At the DFT (r2SCAN) level, orthorhombic TaRhP (Pnma) shows a unit cell volume (Z = 4) of 168.8 Å³.
At the DFT (r2SCAN) level, TiW4C5 (R-3m) shows a unit cell volume (hexagonal axes, Z = 3) of 307.2 Å³.
According to DFT (r2SCAN), LiCa6Cu22 (Fm-3m) has a unit cell volume of 1834 Å³, a number of atoms in the cell of 116 and a volume per atom of 15.81 Å³.
At the DFT (r2SCAN) level, monoclinic Ti2AgAl5 (P2) shows a unit cell volume (8 atoms) of 130.0 Å³ and a volume per atom of 16.25 Å³.